Mg2TiO4 [Imma], at 12 GPa / HSE12 / theoretical energy gap: 5.7 eV
tetragonal TiBaO₃ [P4mm, No. 99], using the r²SCAN-relaxed structure / B3LYP / theoretical energy gap: 3.6 eV [measured: band gap 3.22 eV (perovskite)]
GeS₂-II / HSE06+D3(BJ) / theoretical energy gap: 3.6 eV [measured: GeS2 (amorphous): optical gap 3.07 eV (298 K, Tauc gap)]
tetragonal ZrMgN₂ [I4₁/amd, No. 141], (110) face, thickness t = 4.7 Å / DFT (PBEsol) (remark: doubtful: the gap is so narrow that the bands may be crossed or inverted) / theoretical energy gap: 0.1 eV
orthorhombic NiEuSi₂ [Cmcm, No. 63] / DFT (r2SCAN) / theoretical energy gap: 0.0 eV
monoclinic Sn₃Ge₃SiC [Pm, No. 6] / hybrid DFT (HSE06) (remark: doubtful: this method may have relaxed the cell to another structure than the given one) / theoretical energy gap: 0.0 eV
AgPtAuO4 [Imma] / hybrid DFT (HSE06) / theoretical energy gap: 0.9 eV
M'-TaHoO₄ / GW (G0W0@r2SCAN) (remark: 4f levels left out) / theoretical energy gap: 6.3 eV
cubic Ag₃PO₄ / HSE06+D3 / theoretical energy gap: 1.8 eV
Nb₂CS MAX phase [P6₃/mmc, No. 194] / DFT (r2SCAN) / theoretical energy gap: 0.0 eV [measured: band gap 0 eV (a metal, no gap)]
orthorhombic ordered ZrS₀.₅Se₁.₅ [Pmn2₁, No. 31], sheet, 1L / DFT-LDA / theoretical energy gap: 0.5 eV
rhombohedral Hg₇S₂Se₃Te₂ [R3m, No. 160] / WC / theoretical energy gap: 0.0 eV
monoclinic In₁₅Ag₁₆YSe₁₆S₁₆ [C2, No. 5] / HSEsol / theoretical energy gap: 1.3 eV
CaPd3Al5 [Cmcm] / DFT (r2SCAN) / theoretical energy gap: 0.0 eV
tetragonal PtTe [P4₂/mmc, No. 131], (101) face, thickness t = 6.8 Å / HISS+SOC / theoretical energy gap: 0.0 eV [measured: bulk PtTe (orthorhombic): band gap 0 eV (a metal, no gap)]
orthorhombic Ir₂CoSe₆ [Pnnm, No. 58] / hybrid DFT (HSE06) / theoretical energy gap: 0.0 eV
orthorhombic BiAgSe [Pnma, No. 62] / hybrid DFT (HSE06) / theoretical energy gap: 0.2 eV
tetragonal SnCa₃Se₄ [P4/mmm, No. 123], under 0.5 GPa / AM05 / theoretical energy gap: 0.3 eV
monoclinic Au₂IrRhLa₄ [P2/m, No. 10] / DFT (r2SCAN) / theoretical energy gap: 0.0 eV
trigonal YCaAgF₆ [P3, No. 143] / HISS / theoretical energy gap: 6.6 eV
orthorhombic PtTi₅ [Cmmm, No. 65] / DFT (PBEsol) / theoretical energy gap: 0.0 eV
monoclinic ordered In₀.₇₅Ga₀.₂₅Se₀.₇₅S₀.₂₅ [Cm, No. 8], uniaxially strained by +1.5% along [001] / HISS / theoretical energy gap: 1.6 eV
RhPt3Ga [Cmcm] / DFT (r2SCAN) / theoretical energy gap: 0.0 eV
TlNdSe2 [R-3m] / hybrid DFT (HSE06) (remark: 4f levels left out) / theoretical energy gap: 1.6 eV